Calculated properties

| Formula | Space group | Method | Result |
|---|---|---|---|
| PtFe6Ge | P4/mmm, no. 123 | DFT (PBE) | unit-cell volume (8 atoms) 99.70 Å³ |
| TlNaS2 | R-3m, no. 166 | r2SCAN meta-GGA | unit-cell volume (hexagonal axes) 266.8 Å³; number of formula units Z 3 |
| Al3ZnLa3Si2 | P-62m, no. 189 | r2SCAN meta-GGA | unit-cell volume (Z = 1) 202.6 Å³ |
| ZnGa2Ni6 | C2/m, no. 12 | PET-OMat-S (machine-learned potential) | unit-cell volume 212.6 Å³; number of formula units Z 2 |
| Tc2ThSi2 | I4/mmm, no. 139 | DFT (PBE) | unit-cell volume (10 atoms) 178.7 Å³ |
| Bi2In | P6/mmm, no. 191 | PBEsol+SOC | unit-cell volume (3 atoms) 91.47 Å³ |
| MoP | Cmcm, no. 63 | DFT (PBEsol) | unit-cell volume 109.5 Å³; number of formula units Z 4 |
| Li5AgCu | Imm2 | DFT (PBEsol) | unit-cell volume (Z = 2) 214.5 Å³ |
| WNiBa2O6 | Fm-3m, no. 225 | RPBE | unit-cell volume 555.6 Å³; number of formula units Z 4 |
| Cd4Hg2S3Se3 | P3m1, no. 156 | DFT (PBEsol) | unit-cell volume 320.8 Å³; number of formula units Z 1 |
| Ga5Co6Cr | Cmmm, no. 65 | r2SCAN meta-GGA | unit-cell volume 279.6 Å³; number of atoms in the cell 24 |
| NbSnSSe3 | P3m1 | r2SCAN+D3(BJ) | unit-cell volume (Z = 1) 137.7 Å³ |